Simulation summary

Calculations on Rb₂BrCl₄ (space group P2₁/m) with r²SCAN+rVV10 yield a cell volume V of 429.8 Å³, a number of atoms in the cell of 14 and a volume per atom of 30.70 Å³.

Calculations on Al₁₂Cr (space group Im-3) with HSE12s yield a cell volume V (Z = 2) of 414.5 Å³.

With r²SCAN+D3(BJ), we obtain for Nb₅TaN₆ (space group P-62m) a cell volume V of 126.4 Å³, a number of formula units Z of 1 and a volume per atom of 10.53 Å³.

With r²SCAN+rVV10, we obtain for Li2SrBi2 (space group P4/nmm) a cell volume V of 266.0 Å³ and a number of atoms in the cell of 10.

Calculations on Pt₆WV (space group P-6m2) with LDA yield a cell volume V (8 atoms) of 116.6 Å³.

With r²SCAN, we obtain for IrCoMn₆ (space group I4/mmm) a cell volume V (16 atoms) of 215.5 Å³.

Calculations on BaMgTe2 (space group R-3m) with rMS-RPBEl yield a cell volume V (hexagonal axes) of 421.3 Å³ and a number of atoms in the cell of 12.

With r²SCAN, we obtain for Ag₃B₂ (space group P4/mbm) a cell volume V of 131.9 Å³ and a number of atoms in the cell of 10.

With PBEsol, we obtain for ordered Ti₂In₀.₅Ga₀.₅ (space group C2/m) a cell volume V (12 atoms) of 201.3 Å³ and a volume per atom of 16.78 Å³.

Calculations on SnZn₂Se₂S₂ (space group C2) with M06-SX yield a cell volume V (14 atoms) of 333.6 Å³.

Calculations on Co5Pt2 (space group C2/m) with r²SCAN yield a cell volume V (14 atoms) of 171.9 Å³.

With HSE06, we obtain for Cd₃ZnSr₂Ge₂Si₂ (space group C2) a cell volume V of 450.2 Å³ and a number of formula units Z of 2.

Calculations on CsAuN₁₂ (space group C2/c) with r²SCAN yield a cell volume V (56 atoms) of 964.9 Å³ and a volume per atom of 17.23 Å³.

Calculations on MoSn₁₁O₂₄ (space group Pmmm) with r²SCAN yield a cell volume V (36 atoms) of 433.8 Å³.

With r²SCAN+D3(BJ), we obtain for C₄N₄O₄Ge (space group P2₁/c) a cell volume V of 730.3 Å³, a number of atoms in the cell of 52 and a volume per atom of 14.04 Å³.

Calculations on LaBaNSe (space group Pca2₁) with PBEsol yield a cell volume V of 469.1 Å³, a number of atoms in the cell of 16 and a volume per atom of 29.32 Å³.